DFT (r2SCAN) gives BaAs2S4 [Cc] a r2SCAN-calculated gap in the absence of spin-orbit effects of 2.22 eV.

DFT (r2SCAN) gives Tl2In2SnCl6 [C2/m] a r2SCAN-calculated gap in the absence of spin-orbit effects of 2.18 eV.

DFT (r2SCAN) predicts that SrTe3 [P-421m] has a r2SCAN-calculated gap in the absence of spin-orbit effects of 0.86 eV.

DFT (r2SCAN) predicts that Rb2KPaF8 [I-4m2] has a r2SCAN-calculated gap in the absence of spin-orbit effects of 5.09 eV.

DFT (r2SCAN) predicts that Sn2Te3 [P-1] has a r2SCAN-calculated gap in the absence of spin-orbit effects of 0.11 eV.

DFT (r2SCAN) gives K2Po(OH)6 [R-3] a r2SCAN-calculated gap in the absence of spin-orbit effects of 3.63 eV.

DFT (r2SCAN) predicts that C10H11F3O2S [P21] has a r2SCAN-calculated gap in the absence of spin-orbit effects of 3.79 eV.

DFT (r2SCAN) gives C12H10Cl2N6S2Zn [C2/c] a r2SCAN-calculated gap in the absence of spin-orbit effects of 2.15 eV.

DFT (r2SCAN) gives Bi14Mo5O36 [C2] a r2SCAN-calculated gap in the absence of spin-orbit effects of 2.85 eV.

DFT (r2SCAN) gives Rb2TiSe2S [P-1] a r2SCAN-calculated gap in the absence of spin-orbit effects of 1.47 eV.

DFT (r2SCAN) predicts that LiRa4Sb3O12 [Im-3m] has a r2SCAN-calculated gap in the absence of spin-orbit effects of 2.23 eV.

DFT (r2SCAN) predicts that TlBSe3 [Cc] has a r2SCAN-calculated gap in the absence of spin-orbit effects of 1.15 eV.

DFT (r2SCAN) gives Rb2Sn(IO3)6 [R-3] a r2SCAN-calculated gap in the absence of spin-orbit effects of 3.71 eV.

DFT (r2SCAN) predicts that KScGe2Br8 [P-1] has a r2SCAN-calculated gap in the absence of spin-orbit effects of 2.91 eV.

DFT (r2SCAN) gives RbH2AsO3Se [Cm] a r2SCAN-calculated gap in the absence of spin-orbit effects of 3.36 eV.

DFT (r2SCAN) predicts that RbZnRhF6 [Imma] has a r2SCAN-calculated gap in the absence of spin-orbit effects of 1.81 eV.